Simulation summary

- double perovskite Ba2MgWO6 (Fm-3m), F atom occupying an O lattice site (FO): r²SCAN with HSE06 band edges (remark: further charges may be stable) number of singly occupied orbitals in the +1 charge state 0.00, number of singly occupied orbitals in the 0 charge state 1
- BaAg2PdF6 (C2/m), K atom occupying a Ba lattice site (KBa): r²SCAN with HSE06 band edges number of singly occupied orbitals in the 0 charge state 1, number of singly occupied orbitals in the -1 charge state 0.00
- SrGeTeO6 (P312), Cr atom occupying a Te lattice site (CrTe): r²SCAN with HSE06 band edges (remark: further charges may be stable) number of singly occupied orbitals in the +1 charge state 1, number of singly occupied orbitals in the 0 charge state 0.00, number of singly occupied orbitals in the -1 charge state 1, number of singly occupied orbitals in the -2 charge state 2
- Rb2In2(Te4O10)(TeO3)2 (P-1), Sb atom occupying a Te lattice site (SbTe), Wyckoff site 2i, x = 0.22, y = 0.51, z = 0.92: r²SCAN with HSE06 band edges number of singly occupied orbitals in the +1 charge state 0.00, number of singly occupied orbitals in the 0 charge state 1, number of singly occupied orbitals in the -1 charge state 0.00
- Ca2SnO4 (Imma), Li on Ca's site, site 4e at 0 0.25 0.61: r²SCAN with HSE06 band edges (remark: further charges may be stable) number of singly occupied orbitals in the 0 charge state 1, number of singly occupied orbitals in the -1 charge state 0.00
- YP5 (P21/m), Y vacancy: r²SCAN with HSE06 band edges (remark: further charges may be stable) number of singly occupied orbitals in the 0 charge state 1, number of singly occupied orbitals in the -3 charge state 0.00
- huntite-type NdGa3(BO3)4, vacant B site (VB), atomic position 9e: 0.44, 0, 0.5: r²SCAN with HSE06 band edges number of singly occupied orbitals in the +3 charge state 0.00, number of singly occupied orbitals in the +2 charge state 1, number of singly occupied orbitals in the +1 charge state 0.00, number of singly occupied orbitals in the 0 charge state 1, number of singly occupied orbitals in the -1 charge state 0.00, number of singly occupied orbitals in the -3 charge state 0.00
- cotunnite HfO2 (Pnma), Ta atom occupying a Hf lattice site (TaHf): r²SCAN with HSE06 band edges (remark: further charges may be stable) number of singly occupied orbitals in the +1 charge state 0.00, number of singly occupied orbitals in the 0 charge state 1
- NaSi (C2/c), Ga on Si's site, site 8f at 0.06 0.2 0.69: r²SCAN with HSE06 band edges number of singly occupied orbitals in the +1 charge state 0.00, number of singly occupied orbitals in the 0 charge state 1, number of singly occupied orbitals in the -1 charge state 0.00
- Na2PdO2 (Immm), vacant O site (VO): r²SCAN with HSE06 band edges number of singly occupied orbitals in the 0 charge state 0.00, number of singly occupied orbitals in the -1 charge state 1
- GeTa2O6 (Cc), Ti on Ta's site, site 4a at 0.16 0.25 0.37: r²SCAN with HSE06 band edges number of singly occupied orbitals in the +1 charge state 0.00, number of singly occupied orbitals in the 0 charge state 1, number of singly occupied orbitals in the -1 charge state 0.00, number of singly occupied orbitals in the -2 charge state 1
- NASICON-type NaHf2(AsO4)3, Si atom occupying an As lattice site (SiAs): r²SCAN with HSE06 band edges (remark: further charges may be stable) number of singly occupied orbitals in the 0 charge state 1, number of singly occupied orbitals in the -1 charge state 0.00